At the r2SCAN + SOC level, conduction electrons in Cu₂ZnSiSe₂S₂ (C2, #5) shows a Seebeck coefficient at 600 K (doping 1e+18 per cm³) of -378 μV/K, a Seebeck coefficient at 600 K (doping 1e+19 per cm³) of -194 μV/K and a Seebeck coefficient at 600 K (doping 1e+20 per cm³) of -94 μV/K.
At the r²SCAN level, NbRhGe (F-43m, #216) (at T = 600 K) shows a lattice thermal conductivity of 17 W/(m K), an isotopically pure lattice thermal conductivity of 17 W/(m K), a lattice thermal conductivity in 100 nm grains of 11 W/(m K), a lattice thermal diffusivity of 7.2 mm²/s, an isochoric heat capacity of 2.33 MJ/(m³ K) and a heat capacity weighted anharmonic linewidth percent of frequency of 0.55.
According to PBEsol, Cu₂GaAlSe₄ (Aem2, #39) (+2.4% isotropic strain within the (001) plane) has a volume of 22.0 Å³/atom.
According to r²SCAN, CsBiBeS3 (P21/m) has a r2SCAN gap without the coupling of 2.21 eV.
At the r2SCAN+rVV10 level, Ac6CrSi2S14 (P1) shows a field gradient Vzz (Cr) of -5.13 ×10²¹ V/m², a field gradient's asymmetry (Cr) of 0.05, a quadrupole coupling size (Cr) of 18.6 MHz and a highest NQR line (Cr) of 9.30 MHz.
According to r2SCAN+rVV10 with HSE06 band edges, Ga₂AsP(100) (P-4m2) [zincblende (110)] contacted by Ti₃Se₄(10-10) (P6₃/m) (remark: this method failed a lab check: a barrier's change between two metals on one substrate) has an electron barrier of 0.97 eV and a hole barrier of 0.79 eV.
At the PET-MAD-S 1.6 (machine-learned potential) level, B13C2 (R-3m) shows a volume of 7.4 Å³/atom.
At the r²SCAN level, the (001) surface of V5Si (Cmmm) (ending in 3 V over V2Si) shows a work function of 4.28 eV.
At the r2SCAN+U+rVV10 level, FePdBr₅ (C2/c, #15) shows a net moment of 0.00 μB/atom.
According to r2SCAN+rVV10, SbI₂Cl (Imm2, #44) has a mean electron mass of 0.40 m_e.
At the TASK level, ordered Sn₀.₁₂₅Ge₀.₈₇₅Se (Cm, #8) (remark: doubtful) shows a hole mass (harmonic mean over directions) of 0.510 m_e.
At the r²SCAN level, chalcopyrite-type BeSiP₂ (at T = 300 K) shows a frequency below which heat is carried in 100 nm grains (50%) of 164 cm-1 and a frequency below which heat is carried in 100 nm grains (90%) of 257 cm-1.
According to CHGNet 0.3.0 (machine-learned potential), Mg2Cd3S5 (I-4m2) (on the lattice of Mg2Cd3Se5) has a shear modulus (Hill average) of 12.82 GPa, a Young's modulus (Hill average) of 33.75 GPa, an elastic constant C11 of 49.45 GPa, an elastic constant C12 of 17.72 GPa, an elastic constant C13 of 24.67 GPa and an elastic constant C33 of 42.43 GPa.
According to HSE06, cubic SrTcO₃ has a computed least direct gap of 2.93 eV.
According to r2SCAN+rVV10, P63/mmc La(0001) on P63mc AlN(0001)A, fit 3 (remark: this method failed a lab check: work of separation) has a work of separation of 3.21 J/m².
At the r²SCAN level, La3Ni2Sn4 (C2/m) shows a resistivity times mean free path along worst axis of 56.1 ×10⁻¹⁶ Ω m².
According to HSE06, O vacancy in LaYZn2As2O2 (P4mm) (remark: further charges may be stable) has a transition level above valence band (+2/+1) of 0.48 eV, a transition level below conduction band (+2/+1) of 1.09 eV, a transition level above valence band (+1/0) of 1.28 eV and a transition level below conduction band (+1/0) of 0.30 eV.
According to r²SCAN, LaMnZn₁₁ (C2/m, #12) has a plasma frequency of 3.40 eV, a rms Fermi velocity of 5.54 ×10⁵ m/s, a resistivity times mean free path of 25.9 ×10⁻¹⁶ Ω m², a lowest plasma frequency of 2.83 eV, a highest plasma frequency of 4.12 eV and a resistivity times mean free path along best axis of 19.3 ×10⁻¹⁶ Ω m².
According to r²SCAN, Sc₂Ni₃Pt₃ (Pmmm, #47) has an energy of formation of -0.80 eV/atom.
At the r²SCAN level, the (10-11) facet of NiAs-type PtSn (half a plane of Pt termination above Sn) shows a tensile surface stress averaged over directions of -0.2 N/m.
According to r²SCAN, ZrTi2Sn (Cmcm) has a resistivity times mean free path along worst axis of 42.2 ×10⁻¹⁶ Ω m².
According to r²SCAN, Zr₃Ru₂Pd (P4/mmm, #123) has an absorption of a small sphere in water (400 to 700 nm) of 14 μm²/μm³ and an absorption of a small sphere in water (700 to 1350 nm) of 4.9 μm²/μm³.
According to r²SCAN, Ti₄VIr₃ (Pmmm, #47) has a mean spins with what they induce (V) of 0.44 μB.
According to r2SCAN+rVV10 with HSE06 band edges, Si on N's site in C9H10N4S2 (P-1) (site 2i at 0.28 0.49 0.97) has a transition level above valence band (+1/0) of 1.17 eV, a transition level below conduction band (+1/0) of 3.03 eV, a transition level above valence band (0/-1) of 2.41 eV and a transition level below conduction band (0/-1) of 1.79 eV.
At the r2SCAN+rVV10 level, C₂₈H₁₆Cu₂FeN₁₂ (P-1, #2) shows a hole density of states mass of 9.1 m_e, an effective density of valence states at 300 K of 6.9e+20 per cm³ and a distance to the next valence band of 0.11 eV.
According to a search for hops corrected in HSE06 (with a learned potential, which alone relaxed some or all structures), ZrMoN₂ (Pnma, #62) (remark: here with no correction for the supercell's size) has a migration barrier for interstitial Cu along the easiest path, by HSE06 of 0.329 eV.
At the r²SCAN level, Y3Ga12Al (P4/mmm) shows a width of hyperbolic range of 0.00 eV and a mean interband ε2 from 800 to 2500 nm of 79.
At the r2SCAN+rVV10 level, Y₃Si₂Te₂ (P-6m2, #187) shows a mass that the first step takes up as Mg of 2.1 %.
At the r²SCAN level, Zr6Ru5Pd (Immm) shows a density of states within about 0.4 eV of the Fermi level of 0.542 states/eV per atom.
According to r²SCAN, Mn₂FeGa (P4/mmm, #123) has an energy of formation of -0.12 eV/atom.
According to diffusion Monte Carlo on cohesion (with LDA's fixed nodes, against r2SCAN+rVV10), CsS₄ (Pbcm, #57) has a correction by diffusion Monte Carlo to the cohesive energy of -0.23 eV per atom.
At the the RPA on formation and cohesion (on r2SCAN's orbitals) level, Sc₃SiS₂ (Immm, #71) shows a cohesive energy by the RPA of 5.25 eV per atom and a formation energy by the RPA of -1.63 eV per atom.